Simulation summary

r2SCAN meta-GGA run on Sr2PbO4 [Pbam] finished: electrons per atom (filled shells, Pb 6s) = 1.0, band centre from the valence band top (filled shells, Pb 6s) = -6.21 eV, electrons per atom (filled shells, Pb 6p) = 0.9, band centre from the valence band top (filled shells, Pb 6p) = -2.60 eV, electrons per atom (filled shells, O 2p) = 5.1, band centre from the valence band top (filled shells, O 2p) = -1.18 eV
r2SCAN+D3(BJ) run on ScAgTe2 [P-4m2] finished: energy relative to the P-3m1 structure = 100.1 meV/atom
r2SCAN meta-GGA run on Pd12AgSn3 [P4/mmm] finished: formation energy = -0.37 eV/atom
r2SCAN+rVV10 run on CuHgPCl [I41/amd] finished: calculated least direct gap = 0.81 eV
r2SCAN with spin–orbit coupling run on omeiite (OsAs2) [Pnnm], holes (remark: The undoped crystal's own electrons and holes change the coefficient by 10 μV/K or more up to 10¹⁸ per cm³ at 600 K and up to 10¹⁹ at 900 K, and the second set's often at heavier doping and lower temperature too. Those values, of which some even have their sign reversed, hang on the gap, and on giving electrons and holes the same relaxation time. r2SCAN usually makes a gap too narrow. HSE06 gives these bands a gap of 1.20 eV) finished: Seebeck coefficient at 600 K (doping 1e+18 per cm³) = 631 μV/K, Seebeck coefficient at 600 K (doping 1e+19 per cm³) = 522 μV/K, Seebeck coefficient at 600 K (doping 1e+20 per cm³) = 326 μV/K, Seebeck coefficient at 600 K (doping 1e+21 per cm³) = 143 μV/K
r2SCAN meta-GGA run on Nd3CuGeS7 [P63] finished: electronic permittivity = 7.01, ionic permittivity = 7.95, refractive index = 2.65, birefringence = 0.064, reflectance below the gap = 0.204, electronic polarisability = 41.9 Å³ per formula unit
r2SCAN meta-GGA run on PdSe2O5 [C2/c], Ag at the Pd position, on 1 of 4 sublattice sites finished: net spin moment of the cell = 1 μB, largest spin moment on one atom = 0.452 μB
r2SCAN meta-GGA run on ordered Hf0.75Ti0.25O2 [P-1], at 300 kelvin finished: lattice thermal conductivity (a) = 4.5 W/(m K), lattice thermal conductivity (b) = 4.5 W/(m K), lattice thermal conductivity (c) = 4.8 W/(m K)
r2SCAN+rVV10 run on a-GaTeSe (atomic ratio Ga:Te:Se = 7:78:15) (remark: a learned potential made the glass) finished: density = 5.48 g/cm³
HSE06 hybrid DFT run on SrMg3Si2 [Pn-3m] (remark: doubtful: it includes the strain energy of another functional's geometry) finished: energy of mixing from Mg2Si and Sr2Si in the Fm-3m structure = 187.8 meV/atom
r2SCAN meta-GGA run on La2Ga4Al3 [Cmce] finished: field gradient Vzz (La) = 3.66 ×10²¹ V/m², field gradient's asymmetry (La) = 0.13, quadrupole coupling size (La) = 18.2 MHz, highest NQR line (La) = 3.90 MHz
r2SCAN+rVV10 run on CdPb2As2 [R-3m] finished: net magnetic moment = 0.00 μB/atom
r2SCAN+rVV10 run on LiBNH5 [Pbca] finished: mean Bader basin volume (Li) = 3.5 Å³, mean Bader basin volume (B) = 2.9 Å³, mean Bader basin volume (N) = 15.9 Å³, mean Bader basin volume (H) = 7.2 Å³
r2SCAN with HSE06 band edges run on Sr3Ga2O6 [I4/mmm], La at the Sr position, lattice site 2a (0 0 0), growth environment most favourable for its incorporation finished: formation energy with Fermi level at valence band top (charge +1) = -2.62 eV, formation energy with Fermi level at valence band top (charge 0) = 0.21 eV
r2SCAN meta-GGA run on Er2Zn(SO4)2(TeO3)2 [P-1] (remark: 4f levels left out) finished: energy above hull = 0.0 meV/atom, density = 5.59 g/cm³, formation energy with spin-orbit coupling = -2.083 eV/atom
r2SCAN with spin–orbit coupling run on MgAl2GeN4 [I-42m], holes finished: Seebeck coefficient at 300 K (doping 1e+18 per cm³) = 756 μV/K, Seebeck coefficient at 300 K (doping 1e+19 per cm³) = 558 μV/K, Seebeck coefficient at 300 K (doping 1e+20 per cm³) = 362 μV/K, Seebeck coefficient at 300 K (doping 1e+21 per cm³) = 187 μV/K
r2SCAN meta-GGA run on Sc5CuGa4 [P4/mmm] finished: mean interband ε2 from 800 to 2500 nm = 30
r2SCAN meta-GGA run on Mg4In4Sn [I4/mmm] finished: electrons per atom (filled shells, Sn 5p) = 3.3, band centre from the Fermi level (filled shells, Sn 5p) = -3.18 eV
r2SCAN meta-GGA run on Y2Ru4IrB4(111) surface [Fmmm], outermost layer a half-occupied layer of Ru, subsurface Y finished: outer atoms move out from slab middle (Ru) = -0.19 Å
r2SCAN and HSE06 run on Mg5MnS6 [C2/m] finished: static dielectric constant = 15.9
HSE06 hybrid DFT run on hexagonal La2O3, defect pair of an O monovacancy and N at the O position (remark: N_O–v_O(+7) has rearranged away from the named sites; N_O–v_O(+7) may not be converged; N_O–v_O(+6) has rearranged away from the named sites; N_O–v_O(+6) may not be converged; a level of N_O–v_O may be missing) finished: transition level above valence band (+7/+6) = 0.79 eV, transition level below conduction band (+7/+6) = 4.52 eV
r2SCAN meta-GGA run on ScZr2N3 [Immm] finished: electron phonon coupling lambda = 0.53, three lowest branches share of lambda = 20 %, superconducting temperature = 3.5 K, superconducting temperature anisotropic = 3.9 K, superconducting temperature by McMillan's formula = 4.0 K, superconducting temperature by Allen and Dynes formula = 4.1 K
r2SCAN+rVV10 with HSE06 band edges run on Tl3VSe4 [I-43m], Pb on Tl's site finished: unpaired electrons (charge +1) = 0.00, unpaired electrons (charge 0) = 1, unpaired electrons (charge -1) = 2
r2SCAN meta-GGA run on Y2RuAuC [P4/mmm] finished: states at the Fermi level = 0.45 per eV per atom
r2SCAN meta-GGA run on MnFe3Co3 [Fmm2] finished: formation energy = -0.07 eV/atom
r2SCAN meta-GGA run on Hg4OF6 [P63mc] finished: nearest neighbours (Hg–O) = 2.11 Å, nearest neighbours (Hg–F) = 2.26 Å
r2SCAN meta-GGA run on Mg2Si2As3P [C2] finished: density = 3.30 g/cm³, energy above competing phases = 2 meV/atom, cohesive energy = 3.54 eV/atom
HSE06 hybrid DFT run on ordered ZrW0.5Mo0.5 [P4mm] finished: calculated band gap = 0.00 eV
r2SCAN+rVV10 run on Cs3CrS3 [Cmce] finished: electrons per atom (filled shells, Cs 5p) = 6.0, band centre from the valence band top (filled shells, Cs 5p) = -9.29 eV, electrons per atom (filled shells, Cr 3d) = 4.7, band centre from the valence band top (filled shells, Cr 3d) = -2.47 eV, electrons per atom (filled shells, S 3p) = 5.1, band centre from the valence band top (filled shells, S 3p) = -2.61 eV
r2SCAN with HSE06 band edges run on CaGeO3 perovskite [Pnma], Ca on Ge's site, in the growth that favours it most (remark: further charges may be stable) finished: formation energy with Fermi level in mid gap = 3.88 eV
r2SCAN meta-GGA run on Ba2PtSn3 [Pmm2] finished: interband ε2 (0.5 eV) = 29, interband ε2 (0.75 eV) = 21, interband ε2 (1 eV) = 19, interband ε2 (1.25 eV) = 19, interband ε2 (1.5 eV) = 21, interband ε2 (2 eV) = 13
r2SCAN+rVV10 run on GaSiTe [R-3m], at 300 K finished: frequency below which heat is carried (50%) = 57 cm-1, frequency below which heat is carried (90%) = 165 cm-1